Calculated properties

crystal & space group & system & theory & remark & result \\
\hline
barium calcium tin selenide (Ba$_2$CaSnSe$_4$) & #10 & - & r2SCAN+rVV10 & - & elastic constant (C44) 36.1 GPa; elastic constant (C55) 37.0 GPa; elastic constant (C66) 26.6 GPa; elastic constant (C15) -13.7 GPa; elastic constant (C25) 13.7 GPa; elastic constant (C35) 1.1 GPa \\
fluorite-type PtAl$_2$ & - & - & PBEsol & without LO-TO splitting & top optical phonon 298 cm-1 \\
C$_6$H$_2$Br$_2$N$_2$O & #19 & - & r2SCAN+rVV10 & - & mean Bader charge (C) 0.19 e; mean Bader charge (H) 0.11 e; mean Bader charge (O) -0.35 e; mean Bader charge (N) -0.51 e; mean Bader charge (Br) 0.02 e \\
zirconium iron platinum antimonide (Zr$_2$FePtSb$_2$) & #122 & - & r2SCAN + spin-orbit coupling & The undoped crystal's own electrons and holes change the coefficient by 10 μV/K or more up to 10¹⁸ per cm³ at 900 K, and the second set's often at heavier doping and lower temperature too. Those values hang on the gap, and on giving electrons and holes the same relaxation time. HSE06 gives these bands a gap of 1.54 eV & undoped conductivity over relaxation time (a, 600 K) 0.00023 ×10¹⁸ per Ω m s; undoped conductivity over relaxation time (a, 900 K) 0.020 ×10¹⁸ per Ω m s; undoped conductivity over relaxation time (c, 600 K) 8.3e-05 ×10¹⁸ per Ω m s; undoped conductivity over relaxation time (c, 900 K) 0.0069 ×10¹⁸ per Ω m s \\
AgSe2O5 & C2/c & - & r2SCAN+rVV10 & - & elastic constant (C11) 57.1 GPa; elastic constant (C12) 17.7 GPa; elastic constant (C13) 9.8 GPa; elastic constant (C22) 47.3 GPa; elastic constant (C23) 21.5 GPa; elastic constant (C33) 42.8 GPa \\
Ba-Mg-Bi compound BaMg$_2$Bi$_2$ & #164 & $\mathrm{Ba_{Mg}}$, defect formation energy minimized over growth conditions & r2SCAN+rVV10 with HSE06 band edges & - & formation energy with Fermi level at valence band top (charge 0) 1.50 eV \\
magnesium nickel cobalt oxide (MgNi$_4$CoO$_8$) & #2 & - & r2SCAN+U & - & shear modulus 88.5 GPa; Young's modulus 223 GPa; Poisson ratio 0.26; density 5.31 g/cm³; hydrostatic bulk modulus 154 GPa; universal anisotropy index 0.20 \\
wurtzite BN & - & - & r2SCAN & - & largest Pockels coefficient 0.39 pm/V; largest n3r 3.81 pm/V; largest n3r over the permittivity along the field 0.53 pm/V \\
C$_8$H$_4$KNO$_2$ & #14 & - & r2SCAN + spin-orbit coupling & - & valence spin splitting 0.00 meV; valence spin splitting coefficient α 0.00 eV Å; conduction spin splitting 0.00 meV; conduction spin splitting coefficient α 0.00 eV Å \\
Tm-Lu compound Tm$_3$Lu & #194 & - & r2SCAN & 4f moments left out & largest atomic moment 0.33 μB; magnetisation 0.23 T; size of the spin polarisation at Fermi level 3 %; lead of parallel spins over the best other order 8 meV per magnetic atom \\
magnesium copper arsenide (MgCuAs) & #186 & (10$\bar{1}$0) facet, film thickness 7.1 Å & HSEsol & - & surface electron affinity 4.10 eV \\
strontium palladium oxide (SrPdO$_3$) & #63 & - & r2SCAN & - & energy above hull 23 meV/atom; cohesive energy 4.49 eV/atom; density 6.56 g/cm³ \\